Computed values

At the r2SCAN+rVV10 level, monoclinic K2Y2UTe6 (C2/m) shows an average Bader volume of K of 22.8 Å3, an average Bader volume of Y of 16.5 Å3, an average Bader volume of U of 22.7 Å3 and an average Bader volume of Te of 50.9 Å3.

At the r2SCAN+rVV10 level, Pm-3m LaPd3(100) on R-3m Cs2O(0001) (remark: this method failed a lab check: work of separation) shows a work of separation W_sep of 0.73 J/m2.

At the r2SCAN meta-GGA level, the (0001) surface of Hf3Al4C6 (R-3m) (ending in Al over C) shows an electron work function of 4.15 eV.

At the r2SCAN meta-GGA level, rhombohedral Rb2Ti(IO3)6 (R-3) shows a theoretical direct gap E_g^dir of 3.15 eV and a theoretical band gap with SOC of 3.01 eV.

According to r2SCAN+rVV10, AgPSe3 (C2/m) has a nearest-neighbour P–Se distance of 2.16 Å and a nearest-neighbour Ag–Se distance of 2.75 Å.

At the r2SCAN meta-GGA level, HfTiN2 (I41/amd) shows a superconducting T_c for a Coulomb pseudopotential of 0.10 of 18 K and a superconducting T_c for a Coulomb pseudopotential of 0.16 of 12 K.

At the HSE06+SOC level, orthorhombic BaLaCuTeS2 (Cmcm) shows an intrinsic σ/τ along the a axis at 900 K of 0.00064 ×10¹⁸ per Ω m s, an undoped electrical conductivity over relaxation time along the b axis at 900 K of 8.9e-05 ×10¹⁸ per Ω m s and an undoped electrical conductivity over relaxation time along the c axis at 900 K of 0.00020 ×10¹⁸ per Ω m s.

According to r2SCAN+rVV10, In(101) on top of HfSe2(0001) has a shortest interatomic distance across the interface of 3.22 Å and a dipole-induced potential shift at the interface of -1.07 eV.

According to HSE06+SOC, hole transport in trigonal Ge3Te2Se (P3m1) has a Seebeck coefficient at 900 K and a carrier concentration of 1e+18 cm⁻³ of -20 μV/K, a Seebeck coefficient at 900 K and a carrier concentration of 1e+19 cm⁻³ of 340 μV/K, a Seebeck coefficient at 900 K and a carrier concentration of 1e+20 cm⁻³ of 228 μV/K and a Seebeck coefficient at 900 K and a carrier concentration of 1e+21 cm⁻³ of 99 μV/K.

At the r2SCAN meta-GGA level, tetragonal ScZr2Rh9 (P4/mmm) shows a λ_dip (reflectance) of 520 nm and a reflectance at the local minimum of the reflection spectrum of 48 %.

According to r2SCAN meta-GGA, tetragonal HfTi2InN (P4/mmm) has a λ_dip (reflectance) of 660 nm and a reflectance at the local minimum of the reflection spectrum of 42 %.

According to r2SCAN meta-GGA, hexagonal ZnGa6Al2 (P-6m2) has a D(E_F) of 0.39 per eV per atom.

At the r2SCAN+U level, monoclinic Ni3PtO2(BO3)2 (C2/m) shows a conduction-band effective mass along b of 5.0 m_0.

According to rev-vdW-DF2, tetragonal TaTiNb4Si4 (P4/m) (+1% biaxial strain parallel to (001), zero out-of-plane strain) has a theoretical electronic band gap of 0.00 eV.

According to HSE06+D3, an isolated sheet of rhombohedral ZrSHCl (R3m) (thickness of 2 layers) has a cleavage energy of 0.36 J/m2.

According to r2SCAN+U, monoclinic Pb2V5O12 (P2/c) has a magnetic moment per atom of 0.00 μB/atom.

At the HSE06 hybrid DFT level, monoclinic AgZnGaS3 (Cm) shows a theoretical electronic band gap of 1.88 eV.

At the r2SCAN+rVV10 level, tetragonal AgCuAl2Te4 (I-4) (calculated at 600 K) shows a cubic anharmonic force as a percentage of the harmonic force at classical thermal displacements of 30, a Γ_4ph as a percentage of Γ_total for heat-carrying phonons of 32 and a percent of lattice heat conduction due to interband phonon tunneling of 7.

At the r2SCAN with HSE06 band edges level, Zr vacancy in RbZr2(PO4)3 (R-3c) shows a (-3/-4) defect level above the top of the valence band of 3.58 eV and a (-3/-4) defect level below the bottom of the conduction band of 2.74 eV.

According to DFT-LDA, VPd2Ag (Cmmm) has a DOS within ~0.4 eV of E_F of 0.887 states/eV per atom.

At the TPSS level, cubic TaRuRhGa (F-43m) shows an E_f of -0.53 eV atom⁻¹.

At the r2SCAN meta-GGA level, Mn2GaCr3S8 (R-3m) shows a 298 K rms displacement ⟨u_c²⟩^(1/2) of manganese atoms of 0.090 Å, a Mn RMS displacement ⊥ c at 298 K of 0.089 Å, a 298 K rms displacement ⟨u_c²⟩^(1/2) of gallium atoms of 0.082 Å, a Ga RMS displacement ⊥ c at 298 K of 0.098 Å, a 298 K rms displacement ⟨u_c²⟩^(1/2) of chromium atoms of 0.077 Å and a Cr RMS displacement ⊥ c at 298 K of 0.076 Å.

At the r2SCAN+rVV10 with HSE06 band edges level, Be(10-10) on top of GaBO3(10-14) (remark: this method failed a lab check: a barrier's change between two metals on one substrate) shows an electron barrier height of 1.25 eV and a hole barrier height of 5.06 eV.

At the r2SCAN+rVV10 level, tetragonal NdCdAsO (P4/nmm) shows a phonon thermal conductivity κ_ph in the direction where it is highest, from the Boltzmann equation with r2SCAN at 300 K of 4.80 W/(m·K).

At the r2SCAN+rVV10 with HSE06 band edges level, the 2D heterostructure SnSb2Te4/WS2 (remark: this method failed a lab check: barrier for holes) shows a barrier height for holes going from WS2 to SnSb2Te4 of -0.810 eV.

At the r2SCAN meta-GGA level, klockmannite CuSe shows a B of 73 GPa.

At the r2SCAN+U and HSE06 level, Zn2Mn3O8 (P63mc) shows a highest thickness-shear piezoelectric coupling K² of 0.0 %, a largest effective e_31 of a substrate-clamped film of 0.19 C/m2 and a maximum harvesting FOM (e_31,f)²/(ε_0ε_r) of 0.44 GPa.

According to HSE06+SOC, Ag2BeSnSe4 (I-4) has an undoped Seebeck coefficient at 900 K in the density-of-states scattering model of -766 μV/K.

According to r2SCAN+rVV10, C2221 Y3TaO7(100) on Pnma GeS(001) has a work of separation W_sep of 1.08 J/m2, a shortest interatomic distance across the interface of 1.85 Å and a dipole-induced potential shift at the interface of -2.41 eV.

According to r2SCAN+U, triclinic Ba2EuNpO6 (P-1) (remark: One structure of this formula that might lie lower, Ba2EuNpO6 (structure by analogy, space group P2_1/c, with 20 atoms in its primitive cell), went uncalculated, so the energy above the hull may be too low) has an E above hull of 0.0 meV per atom.

According to r2SCAN meta-GGA, the (100) surface plane of cubic SnF3 (Fm-3m) (F termination above Sn2F4) has an outward displacement of the outermost F atoms relative to the slab centre of -0.28 Å.

According to r2SCAN shifted to the HSE06 gap, orthorhombic Na2CuAs (Cmcm) has a long-wavelength index of refraction of 2.98, a clamped-ion dielectric permittivity ε(∞) of 8.87, a Δn (long-wavelength limit) of 0.832, a birefringence value (Δn) at λ = 589 nm of 1.636 and a direct absorption onset at α = 1 μm⁻¹ of 1.63 eV.